Computed values

- InKI₄ (I222, orthorhombic): r2SCAN unit cell volume 586.8 Å³, number of formula units Z 2
- NpLaO₄ (R-3m, rhombohedral): r2SCAN+U unit-cell volume (hexagonal axes, 18 atoms) 250.4 Å³